DFT (r2SCAN) run on ordered Mg0.5Zn0.5S (Pmn21, no. 31), at a temperature of 600 K finished: a-axis phonon thermal conductivity κph = 7.6 W m⁻¹ K⁻¹, κ_lat (b axis) = 5.5 W m⁻¹ K⁻¹, lattice thermal conductivity along the c axis = 6.8 W m⁻¹ K⁻¹
r2SCAN+U run on NiPt2O6 (P-31m), at 300 K (remark: metallic, and in good metals electrons carry most of the heat; the lattice part leaves out scattering by electrons, so may be too high) finished: a-axis phonon thermal conductivity κph = 26 W m⁻¹ K⁻¹, κ_lat (b axis) = 26 W m⁻¹ K⁻¹, lattice thermal conductivity along the c axis = 11 W m⁻¹ K⁻¹